When C6 Hf2 Nb1 Ta3 in P-3m1, #164 is calculated with r2SCAN, the formation enthalpy is -0.90 eV per atom.
When S1 Se5 Y6 in C2/m, #12 is calculated with r2SCAN, the formation enthalpy is -2.06 eV per atom.
We ran LDA on Ga3 Ge4 Ni4 in R3m, #160 and found that its formation enthalpy is -0.33 eV per atom.
When C1 Cr1 Ga1 Mo1 in P6_3mc, #186 is calculated with r2SCAN, the formation enthalpy is -0.14 eV per atom.
When MoSi2-type OsAl2 is calculated with MACE-MPA-0 (a learned potential that was trained on PBE), at its own relaxed structure and not DFT's, the formation enthalpy is -0.56 eV per atom.
We ran MS2 on Al1 Cu2 O4 Sc1 in R-3m, #166 (superlattice with 1/1 periodicity) and found that its formation enthalpy is -2.27 eV per atom.
When a random alloy of LaV0.25Cr0.75O3 in Pnma is calculated with r²SCAN+U, the formation enthalpy is -3.21 eV per atom.
When CuBS2 in I-42d is calculated with vdW-DF2, the formation enthalpy is -0.42 eV per atom.